Computed values

We ran r2SCAN meta-GGA on Cs3Mo2O7Br in P63/mmc and found that its vibrational free energy (50 K) is 51 meV/atom, its vibrational free energy (100 K) is 45 meV/atom, its vibrational free energy (200 K) is 23 meV/atom, its vibrational free energy (298 K) is -8 meV/atom, its vibrational free energy (600 K) is -143 meV/atom and its vibrational free energy (1000 K) is -377 meV/atom.

We ran r2SCAN+U on monoclinic Sr2InWO6 in P21/c and found that its vibrational free energy (50 K) is 56 meV/atom, its vibrational free energy (100 K) is 54 meV/atom, its vibrational free energy (200 K) is 42 meV/atom, its vibrational free energy (298 K) is 22 meV/atom, its vibrational free energy (600 K) is -78 meV/atom and its vibrational free energy (1000 K) is -268 meV/atom.

When monoclinic V3O5 in P2/c is calculated with r2SCAN+U, the vibrational free energy (50 K) is 73 meV/atom, the vibrational free energy (100 K) is 72 meV/atom, the vibrational free energy (200 K) is 66 meV/atom, the vibrational free energy (298 K) is 54 meV/atom, the vibrational free energy (600 K) is -19 meV/atom and the vibrational free energy (1000 K) is -171 meV/atom.

We ran r2SCAN meta-GGA on orthorhombic SrCu2S2 in Pnma and found that its vibrational free energy (50 K) is 29 meV/atom, its vibrational free energy (100 K) is 25 meV/atom, its vibrational free energy (200 K) is 4 meV/atom, its vibrational free energy (298 K) is -27 meV/atom, its vibrational free energy (600 K) is -167 meV/atom and its vibrational free energy (1000 K) is -412 meV/atom.

We ran r2SCAN meta-GGA on orthorhombic Sc4S3 in Cmmm and found that its vibrational free energy (50 K) is 44 meV/atom, its vibrational free energy (100 K) is 42 meV/atom, its vibrational free energy (200 K) is 29 meV/atom, its vibrational free energy (298 K) is 7 meV/atom, its vibrational free energy (600 K) is -101 meV/atom and its vibrational free energy (1000 K) is -303 meV/atom.

When orthorhombic Ni3Cr2O8 in C2221 is calculated with r2SCAN+U, the vibrational free energy (50 K) is 71 meV/atom, the vibrational free energy (100 K) is 70 meV/atom, the vibrational free energy (200 K) is 63 meV/atom, the vibrational free energy (298 K) is 49 meV/atom, the vibrational free energy (600 K) is -31 meV/atom and the vibrational free energy (1000 K) is -190 meV/atom.

We ran r2SCAN meta-GGA on monoclinic SrSn(PO4)2 in C2/c and found that its vibrational free energy (50 K) is 89 meV/atom, its vibrational free energy (100 K) is 88 meV/atom, its vibrational free energy (200 K) is 79 meV/atom, its vibrational free energy (298 K) is 64 meV/atom, its vibrational free energy (600 K) is -13 meV/atom and its vibrational free energy (1000 K) is -166 meV/atom.

We ran r2SCAN+rVV10 on orthorhombic WO2F2 in Cmcm and found that its vibrational free energy (50 K) is 70 meV/atom, its vibrational free energy (100 K) is 69 meV/atom, its vibrational free energy (200 K) is 58 meV/atom, its vibrational free energy (298 K) is 40 meV/atom, its vibrational free energy (600 K) is -50 meV/atom and its vibrational free energy (1000 K) is -224 meV/atom.

We ran r2SCAN+U on monoclinic MnSeO3 in P21/c and found that its vibrational free energy (50 K) is 62 meV/atom, its vibrational free energy (100 K) is 59 meV/atom, its vibrational free energy (200 K) is 46 meV/atom, its vibrational free energy (298 K) is 25 meV/atom, its vibrational free energy (600 K) is -76 meV/atom and its vibrational free energy (1000 K) is -265 meV/atom.

We ran r2SCAN+rVV10 on La3AlVSe7 in P63 and found that its vibrational free energy (50 K) is 27 meV/atom, its vibrational free energy (100 K) is 22 meV/atom, its vibrational free energy (200 K) is 0.0 meV/atom, its vibrational free energy (298 K) is -33 meV/atom, its vibrational free energy (600 K) is -178 meV/atom and its vibrational free energy (1000 K) is -431 meV/atom.

When monoclinic InAl7N8 in Cm is calculated with r2SCAN meta-GGA, the vibrational free energy (50 K) is 93 meV/atom, the vibrational free energy (100 K) is 93 meV/atom, the vibrational free energy (200 K) is 89 meV/atom, the vibrational free energy (298 K) is 80 meV/atom, the vibrational free energy (600 K) is 22 meV/atom and the vibrational free energy (1000 K) is -107 meV/atom.

We ran r2SCAN+U on NiPtGeO6 in P-31c and found that its vibrational free energy (50 K) is 73 meV/atom, its vibrational free energy (100 K) is 71 meV/atom, its vibrational free energy (200 K) is 64 meV/atom, its vibrational free energy (298 K) is 50 meV/atom, its vibrational free energy (600 K) is -27 meV/atom and its vibrational free energy (1000 K) is -185 meV/atom.

When rhombohedral RbGdSe2 in R-3m is calculated with r2SCAN+rVV10, the vibrational free energy (50 K) is 20 meV/atom, the vibrational free energy (100 K) is 13 meV/atom, the vibrational free energy (200 K) is -14 meV/atom, the vibrational free energy (298 K) is -53 meV/atom, the vibrational free energy (600 K) is -216 meV/atom and the vibrational free energy (1000 K) is -492 meV/atom.

When alpha-Mg3As2 is calculated with r2SCAN meta-GGA, the vibrational free energy (50 K) is 36 meV/atom, the vibrational free energy (100 K) is 33 meV/atom, the vibrational free energy (200 K) is 18 meV/atom, the vibrational free energy (298 K) is -9 meV/atom, the vibrational free energy (600 K) is -131 meV/atom and the vibrational free energy (1000 K) is -352 meV/atom.

We ran r2SCAN meta-GGA on monoclinic Sc4OsCl4 in C2/c and found that its vibrational free energy (50 K) is 34 meV/atom, its vibrational free energy (100 K) is 31 meV/atom, its vibrational free energy (200 K) is 15 meV/atom, its vibrational free energy (298 K) is -11 meV/atom, its vibrational free energy (600 K) is -135 meV/atom and its vibrational free energy (1000 K) is -359 meV/atom.

We ran r2SCAN+rVV10 on trigonal Sc2Te3 in P-31c and found that its vibrational free energy (50 K) is 24 meV/atom, its vibrational free energy (100 K) is 19 meV/atom, its vibrational free energy (200 K) is -5 meV/atom, its vibrational free energy (298 K) is -40 meV/atom, its vibrational free energy (600 K) is -192 meV/atom and its vibrational free energy (1000 K) is -453 meV/atom.

We ran r2SCAN meta-GGA on cubic Y3Sb5O12 in I-43m and found that its vibrational free energy (50 K) is 58 meV/atom, its vibrational free energy (100 K) is 56 meV/atom, its vibrational free energy (200 K) is 44 meV/atom, its vibrational free energy (298 K) is 24 meV/atom, its vibrational free energy (600 K) is -74 meV/atom and its vibrational free energy (1000 K) is -260 meV/atom.

When orthorhombic BaB4O7 in Pmn21 is calculated with r2SCAN meta-GGA, the vibrational free energy (50 K) is 117 meV/atom, the vibrational free energy (100 K) is 116 meV/atom, the vibrational free energy (200 K) is 112 meV/atom, the vibrational free energy (298 K) is 104 meV/atom, the vibrational free energy (600 K) is 52 meV/atom and the vibrational free energy (1000 K) is -65 meV/atom.

We ran r2SCAN meta-GGA on tetragonal Ta9VO25 in I-4 and found that its vibrational free energy (50 K) is 70 meV/atom, its vibrational free energy (100 K) is 68 meV/atom, its vibrational free energy (200 K) is 59 meV/atom, its vibrational free energy (298 K) is 42 meV/atom, its vibrational free energy (600 K) is -45 meV/atom and its vibrational free energy (1000 K) is -215 meV/atom.

We ran r2SCAN+U on trigonal KCr(SO4)2 in P-3 and found that its vibrational free energy (50 K) is 92 meV/atom, its vibrational free energy (100 K) is 90 meV/atom, its vibrational free energy (200 K) is 81 meV/atom, its vibrational free energy (298 K) is 66 meV/atom, its vibrational free energy (600 K) is -12 meV/atom and its vibrational free energy (1000 K) is -166 meV/atom.

We ran r2SCAN meta-GGA on AuAl5S8 in F-43m and found that its vibrational free energy (50 K) is 49 meV/atom, its vibrational free energy (100 K) is 46 meV/atom, its vibrational free energy (200 K) is 34 meV/atom, its vibrational free energy (298 K) is 14 meV/atom, its vibrational free energy (600 K) is -90 meV/atom and its vibrational free energy (1000 K) is -286 meV/atom.

We ran r2SCAN meta-GGA on hexagonal SrInAsO in P63mc and found that its vibrational free energy (50 K) is 34 meV/atom, its vibrational free energy (100 K) is 30 meV/atom, its vibrational free energy (200 K) is 10 meV/atom, its vibrational free energy (298 K) is -20 meV/atom, its vibrational free energy (600 K) is -153 meV/atom and its vibrational free energy (1000 K) is -390 meV/atom.

When tetragonal Ag2GaBSe4 in I-4 is calculated with r2SCAN meta-GGA, the vibrational free energy (50 K) is 33 meV/atom, the vibrational free energy (100 K) is 27 meV/atom, the vibrational free energy (200 K) is 4 meV/atom, the vibrational free energy (298 K) is -29 meV/atom, the vibrational free energy (600 K) is -173 meV/atom and the vibrational free energy (1000 K) is -422 meV/atom.

When fluorite-type RaF2 is calculated with r2SCAN meta-GGA, the vibrational free energy (50 K) is 30 meV/atom, the vibrational free energy (100 K) is 25 meV/atom, the vibrational free energy (200 K) is 5 meV/atom, the vibrational free energy (298 K) is -26 meV/atom, the vibrational free energy (600 K) is -165 meV/atom and the vibrational free energy (1000 K) is -408 meV/atom.